{"compound": "Nb4GaC2 (niobium gallium carbide)", "space_group": "Cmcm", "method": "r²SCAN", "mean interband ε2 from 800 to 2500 nm": 36}
{"compound": "intermetallic Co5Ni2Pt5", "space_group": "P-1", "method": "r²SCAN", "shear modulus [GPa]": 97, "Young's modulus [GPa]": 253}
{"compound": "Cs2AgAmCl6 (cesium silver americium chloride)", "space_group": "Fm-3m", "method": "r2SCAN+rVV10", "electron density of states mass [m_e]": 4.1, "effective density of conduction states at 300 K [per cm³]": 2.1e+20, "distance to the next conduction band of its spin [eV]": 2.58, "hole mass [m_e]": 4.1, "hole density of states mass [m_e]": 5.4, "effective density of valence states at 300 K [per cm³]": 3.1e+20}
{"compound": "Mg4TaNb3N8 (magnesium tantalum niobium nitride)", "space_group": "R-3m", "method": "r²SCAN", "absorption of a small sphere in water (400 to 700 nm) [μm²/μm³]": 13, "absorption of a small sphere in water (700 to 1350 nm) [μm²/μm³]": 18}
{"compound": "Nb2Ru3Ir3", "space_group": "Pmmm", "method": "r²SCAN", "shear modulus [GPa]": 166, "Young's modulus [GPa]": 423, "Poisson ratio": 0.28, "density [g/cm³]": 15.1, "hydrostatic bulk modulus [GPa]": 314, "universal anisotropy index": 0.94}
{"compound": "BaSrAl4O8 (barium strontium aluminum oxide)", "space_group": "P-31m", "method": "r²SCAN", "distance to the next valence band [eV]": 0.00}
{"compound": "SrBe3O4 (strontium beryllium oxide)", "space_group": "P-62c", "method": "r²SCAN", "bulk modulus [GPa]": 148}
{"compound": "zinc molybdate", "space_group": "P2_1/c", "method": "r²SCAN", "bulk modulus [GPa]": 54}
{"compound": "Ca3(BO3)2", "space_group": "R-3c", "system": "(01-12) surface, ending in O over Ca", "method": "r²SCAN", "filled surface states above valence top [eV]": 0.32, "empty surface states below conduction bottom [eV]": 0.77, "tensile surface stress averaged over directions [N/m]": 0.8}
{"compound": "In2GaAs3 (indium gallium arsenide)", "space_group": "I-4m2", "system": "conduction-band electrons", "method": "r2SCAN with spin–orbit coupling", "remark": "The undoped crystal's own electrons and holes change the coefficient by 10 μV/K or more up to 10¹⁸ per cm³ at 600 K and up to 10¹⁸ at 900 K, and the second set's often at heavier doping and lower temperature too. Those values hang on the gap, and on giving electrons and holes the same relaxation time. r2SCAN usually makes a gap too narrow. HSE06 gives these bands a gap of 0.49 eV", "highest power factor over relaxation time (with a coefficient of at least 100 microvolt per K, 600 K) [×10¹⁰ W/(m K² s)]": 1.6, "highest power factor over relaxation time (with a coefficient of at least 100 microvolt per K, 900 K) [×10¹⁰ W/(m K² s)]": 3.3}
{"compound": "scheelite-type yttrium orthovanadate", "system": "-1% [001] uniaxial strain", "method": "GGA-PBEsol", "energy relative to the unstrained cell [meV/atom]": 0.607, "uniaxial stress, positive in tension [GPa]": -1.677}
{"compound": "Cd2TeSe", "space_group": "P3m1", "system": "positive charge carriers (holes)", "method": "HSE06 with spin–orbit coupling", "highest power factor over relaxation time (300 K) [×10¹⁰ W/(m K² s)]": 3.7, "highest power factor over relaxation time (600 K) [×10¹⁰ W/(m K² s)]": 10, "highest power factor over relaxation time (900 K) [×10¹⁰ W/(m K² s)]": 18}